First-principles data

When Cu$_3$I$_3$P$_4$S$_3$ (Pnma) is calculated with r2SCAN+rVV10 shifted to the HSE06 gap, the calculated onset above band gap is 0.35 eV, the onset of direct absorption at 10 per μm is 3.44 eV, the direct absorption at 589 nm is 0.00 per μm and the efficiency of an ideal solar cell 0.5 μm thick by direct absorption is 6.6 %.
We ran r2SCAN+U shifted to the HSE06 gap on Mn$_2$O$_3$ (C2/c) and found that its calculated onset above band gap is 0.09 eV, its onset of direct absorption at 10 per μm is 2.86 eV, its direct absorption at 589 nm is 0.00 per μm and its efficiency of an ideal solar cell 0.5 μm thick by direct absorption is 10.6 %.
When AcCa$_2$CuS$_4$ (Cmcm) is calculated with r2SCAN shifted to the HSE06 gap, the calculated onset above band gap is 0.64 eV, the onset of direct absorption at 10 per μm is 4.14 eV, the direct absorption at 589 nm is 0.00 per μm and the efficiency of an ideal solar cell 0.5 μm thick by direct absorption is 5.4 %.
We ran r2SCAN+rVV10 shifted to the HSE06 gap on Rb3Ho2SbTe6 (C2/m) (remark: 4f levels left out) and found that its calculated onset above band gap is 0.14 eV, its onset of direct absorption at 10 per μm is 2.60 eV, its direct absorption at 589 nm is 0.00 per μm and its efficiency of an ideal solar cell 0.5 μm thick by direct absorption is 10.0 %.